[r2SCAN+rVV10, for the best-conducting or the mean polarisation] Sr-Ni-Sn compound SrNi4Sn2 (space group I4/mcm, tetragonal) (remark: above a zero of ε1 at 1.91 eV that is too damped to count): energy of the lowest plasmon for the best-conducting or the mean polarisation = 13.62 eV
[r2SCAN, for the best-conducting or the mean polarisation] nickel aluminum oxide (Ni3AlO6) (space group P-3m1, trigonal) (remark: above a zero of ε1 at 0.16 eV that is too damped to count): energy of the lowest plasmon for the best-conducting or the mean polarisation = 21.74 eV